First-principles data

CaCdCu4 [#216]
functional: r²SCAN
cell volume V (Z = 4): 369.4 Å³

Ba3IrO9Ru2 [#166]
functional: r²SCAN
conventional cell volume (hexagonal axes, 45 atoms): 626.9 Å³
volume per atom: 13.93 Å³